Calculated properties

Compound & Symmetry & Functional & Remark & Magnetic moment per formula unit [μB] \\
\hline
LiTlSe & P4/nmm & HSE & - & 0.00 \\
ZrMoWTiO₈ & Pm & GGA-PBEsol & another spin order may be lower & 1.63 \\